Simulation summary

Formula & Space group & Case & Functional & Result \\
\hline
AuSn3P & P21/m & - & r2SCAN+rVV10 & states at Fermi level with spin-orbit coupling 0.29 per eV per atom \\
GeTeSe & C2/m, no. 12 & at T = 300 K & r2SCAN+rVV10 & frequency below which heat is carried in 100 nm grains (50%) 60 cm-1; frequency below which heat is carried in 100 nm grains (90%) 104 cm-1 \\